First-principles data

r²SCAN+rVV10 predicts that TlLaP2Se6 in P2_1/c has a Brillouin figure (n⁷p²/ρv)_max of 3237 10⁻⁹ m² s/kg, a pressure derivative of the average refractive index (dn/dP) of 65.08 10⁻³ per GPa, a highest photoelastic stress coefficient of 40.7 per TPa and a maximum M2 (longitudinal acoustic mode) of 271.03 10⁻¹⁵ s³/kg. r²SCAN+rVV10 gives Rb2PtCl2F4 in I4/mmm a Brillouin figure (n⁷p²/ρv)_max of 425 10⁻⁹ m² s/kg, a pressure derivative of the average refractive index (dn/dP) of 39.10 10⁻³ per GPa, a highest photoelastic stress coefficient of 54.41 per TPa and a maximum M2 (longitudinal acoustic mode) of 228.53 10⁻¹⁵ s³/kg. r²SCAN+rVV10 gives RbNaPbO3 in C2/c a Brillouin figure (n⁷p²/ρv)_max of 149.9 10⁻⁹ m² s/kg, a pressure derivative of the average refractive index (dn/dP) of 3.49 10⁻³ per GPa, a highest photoelastic stress coefficient of 17.27 per TPa and a maximum M2 (longitudinal acoustic mode) of 7.70 10⁻¹⁵ s³/kg. r²SCAN+rVV10 gives Na2Mo2O7 in Cmce a Brillouin figure (n⁷p²/ρv)_max of 335.3 10⁻⁹ m² s/kg, a pressure derivative of the average refractive index (dn/dP) of 11.86 10⁻³ per GPa, a highest photoelastic stress coefficient of 7.7 per TPa and a maximum M2 (longitudinal acoustic mode) of 8.57 10⁻¹⁵ s³/kg. r²SCAN+rVV10 gives beta-SrNH a Brillouin figure (n⁷p²/ρv)_max of 125 10⁻⁹ m² s/kg, a pressure derivative of the average refractive index (dn/dP) of 4.57 10⁻³ per GPa, a highest photoelastic stress coefficient of 11.84 per TPa and a maximum M2 (longitudinal acoustic mode) of 2.72 10⁻¹⁵ s³/kg. r²SCAN+rVV10 gives Tl4TiS4 in P2_1/c a Brillouin figure (n⁷p²/ρv)_max of 3515.9 10⁻⁹ m² s/kg, a pressure derivative of the average refractive index (dn/dP) of 97.48 10⁻³ per GPa, a highest photoelastic stress coefficient of 49.07 per TPa and a maximum M2 (longitudinal acoustic mode) of 404.3 10⁻¹⁵ s³/kg. r²SCAN+rVV10 gives BeHI in P2_1/c a Brillouin figure (n⁷p²/ρv)_max of 1368 10⁻⁹ m² s/kg, a pressure derivative of the average refractive index (dn/dP) of 82.93 10⁻³ per GPa, a highest photoelastic stress coefficient of 49.27 per TPa and a maximum M2 (longitudinal acoustic mode) of 238.18 10⁻¹⁵ s³/kg. r²SCAN+rVV10 predicts that SrCd2Cl6 in P-31m has a Brillouin figure (n⁷p²/ρv)_max of 155 10⁻⁹ m² s/kg, a pressure derivative of the average refractive index (dn/dP) of 12.08 10⁻³ per GPa, a highest photoelastic stress coefficient of 11.75 per TPa and a maximum M2 (longitudinal acoustic mode) of 6.73 10⁻¹⁵ s³/kg. r²SCAN+rVV10 gives Pb7O(BO3)(CO3)3(OH)3 in P6_3mc a Brillouin figure (n⁷p²/ρv)_max of 304.9 10⁻⁹ m² s/kg, a pressure derivative of the average refractive index (dn/dP) of 23.50 10⁻³ per GPa, a highest photoelastic stress coefficient of 8.4 per TPa and a maximum M2 (longitudinal acoustic mode) of 41.3 10⁻¹⁵ s³/kg. r²SCAN+rVV10 predicts that Zn4TeCl6 in R3 has a Brillouin figure (n⁷p²/ρv)_max of 499.8 10⁻⁹ m² s/kg, a pressure derivative of the average refractive index (dn/dP) of 42.25 10⁻³ per GPa, a highest photoelastic stress coefficient of 41.3 per TPa and a maximum M2 (longitudinal acoustic mode) of 41.19 10⁻¹⁵ s³/kg. r²SCAN+rVV10 gives KBaInBr4 in Cc a Brillouin figure (n⁷p²/ρv)_max of 812.5 10⁻⁹ m² s/kg, a pressure derivative of the average refractive index (dn/dP) of 39.12 10⁻³ per GPa, a highest photoelastic stress coefficient of 39.3 per TPa and a maximum M2 (longitudinal acoustic mode) of 66.53 10⁻¹⁵ s³/kg. r²SCAN+rVV10 gives RbYZnS3 in Cmcm a Brillouin figure (n⁷p²/ρv)_max of 509.8 10⁻⁹ m² s/kg, a pressure derivative of the average refractive index (dn/dP) of 23.91 10⁻³ per GPa, a highest photoelastic stress coefficient of 11.11 per TPa and a maximum M2 (longitudinal acoustic mode) of 28.7 10⁻¹⁵ s³/kg. r²SCAN+rVV10 gives TlRe3Se4Cl2 in P-1 a Brillouin figure (n⁷p²/ρv)_max of 3371.5 10⁻⁹ m² s/kg, a pressure derivative of the average refractive index (dn/dP) of 77.04 10⁻³ per GPa, a highest photoelastic stress coefficient of 47.31 per TPa and a maximum M2 (longitudinal acoustic mode) of 390.2 10⁻¹⁵ s³/kg.